Calculated properties

[r2SCAN] BaYIn [P4/nmm]: energy above the ground-state hull = 50 meV per atom, cohesive energy per atom = 3.29 eV/atom, electronic density of states at the Fermi level N(E_F) = 0.55 per eV per atom, bare linear specific-heat coefficient γ_b = 3.93 mJ/(mol K²), crystal density = 5.00 g/cm^3